{"compound": "NaPbSeF", "space_group": "P4/nmm, #129", "method": "PET-MAD-S 1.6 (machine-learned potential)", "remark": "doubtful: the cell is unstable against strain in DFT", "elastic constant C11 [GPa]": 74.85, "elastic constant C12 [GPa]": 27.21, "elastic constant C13 [GPa]": 30.28, "elastic constant C33 [GPa]": 61.62, "elastic constant C44 [GPa]": -99.81}
{"compound": "LuYInGa", "space_group": "P4mm, #99", "method": "DFT-PBEsol", "elastic constant C11 [GPa]": 92.01, "elastic constant C12 [GPa]": 39.26, "elastic constant C13 [GPa]": 71.02, "elastic constant C33 [GPa]": 72.68, "elastic constant C44 [GPa]": 48.74, "Drude plasma energy (mean over directions) [eV]": 4.300}
{"compound": "Eu", "space_group": "Im3̄m, #229", "method": "PBE0", "remark": "in the listed cell's axes, as a mean over any domains of the calculated Cmme structure", "elastic constant C11 [GPa]": 20.0, "elastic constant C12 [GPa]": 9.4, "elastic constant C13 [GPa]": 9.4, "elastic constant C33 [GPa]": 20.0, "elastic constant C44 [GPa]": 16.5, "elastic constant C66 [GPa]": 16.5}
{"compound": "ordered SrS₀.₅Te₀.₅", "space_group": "P4/nmm, #129", "method": "DFT (r2SCAN)", "remark": "doubtful: the cell is unstable against strain in DFT", "elastic constant C11 [GPa]": -129.8, "elastic constant C12 [GPa]": 202.2, "elastic constant C13 [GPa]": 18.35, "elastic constant C33 [GPa]": 50.82, "elastic constant C44 [GPa]": 4.94}